Calculated properties

## an amorphous solid of 64.5% SiO2, 35.5% Na2O by moles
r2SCAN+rVV10 results
remark: a learned potential made the glass; the cells have voids; this method failed its lab check; its conductivities tend to be low
κ_AF(600 K): 0.789 W/(m K)

## amorphous S60As22Ga18
r2SCAN+rVV10 results
remark: a learned potential made the glass; this method failed its lab check; its conductivities tend to be low
κ_AF(100 K): 0.185 W/(m K)
κ_AF(150 K): 0.208 W/(m K)
κ_AF(200 K): 0.220 W/(m K)
κ_AF(250 K): 0.226 W/(m K)
κ_AF(400 K): 0.235 W/(m K)
κ_AF(500 K): 0.237 W/(m K)

## amorphous As31Ge16Se53
r2SCAN+rVV10 results
remark: a learned potential made the glass; this method failed its lab check; its conductivities tend to be low
κ_AF(600 K): 0.149 W/(m K)

## amorphous SnO2-ZnO-GeO2 (molar ratio 74:17:9)
r2SCAN+rVV10 results
remark: a learned potential made the glass; this method failed its lab check; its conductivities tend to be low
κ_AF(600 K): 0.888 W/(m K)

## amorphous Al2O3-SiO2-ZrO2 (molar ratio 57.5:25.2:17.3)
r2SCAN+rVV10 results
remark: a learned potential made the glass; this method failed its lab check; its conductivities tend to be low
κ_AF(100 K): 0.474 W/(m K)
κ_AF(150 K): 0.727 W/(m K)
κ_AF(200 K): 0.921 W/(m K)
κ_AF(250 K): 1.06 W/(m K)
κ_AF(400 K): 1.31 W/(m K)
κ_AF(500 K): 1.39 W/(m K)

## amorphous C70H30 at 2.425 g/cm³
r2SCAN+rVV10 results
remark: a learned potential made the glass; the glass is under strong stress; this method failed its lab check; its conductivities tend to be low
κ_AF(600 K): 2.46 W/(m K)

## amorphous Ga2O3-SnO2-ZnO-ZrO2 (molar ratio 19:35.7:25:20.2)
r2SCAN+rVV10 results
remark: a learned potential made the glass; this method failed its lab check; its conductivities tend to be low
κ_AF(600 K): 0.993 W/(m K)

## amorphous B77C12N5Si6 (1.938 g/cm3)
r2SCAN+rVV10 results
remark: a learned potential made the glass; this method failed its lab check; its conductivities tend to be low
κ_AF(600 K): 1.44 W/(m K)

## amorphous B2O3-CaO (molar ratio 37.9:62.1)
r2SCAN+rVV10 results
remark: a learned potential made the glass; this method failed its lab check; its conductivities tend to be low
κ_AF(100 K): 0.450 W/(m K)
κ_AF(150 K): 0.585 W/(m K)
κ_AF(200 K): 0.659 W/(m K)
κ_AF(250 K): 0.704 W/(m K)
κ_AF(400 K): 0.775 W/(m K)
κ_AF(500 K): 0.801 W/(m K)

## amorphous Al42Mg24Hf22Y12 oxide
r2SCAN+rVV10 results
remark: a learned potential made the glass; this method failed its lab check; its conductivities tend to be low
κ_AF(600 K): 1.21 W/(m K)

## amorphous Si0.46N0.19H0.35 (1.956 g/cm3)
r2SCAN+rVV10 results
remark: a learned potential made the glass; this method failed its lab check; its conductivities tend to be low
κ_AF(600 K): 0.591 W/(m K)

## amorphous Zn0.78Sn0.22O1.22
r2SCAN+rVV10 results
remark: a learned potential made the glass; this method failed its lab check; its conductivities tend to be low
κ_AF(100 K): 0.481 W/(m K)
κ_AF(150 K): 0.622 W/(m K)
κ_AF(200 K): 0.716 W/(m K)
κ_AF(250 K): 0.780 W/(m K)
κ_AF(400 K): 0.875 W/(m K)
κ_AF(500 K): 0.903 W/(m K)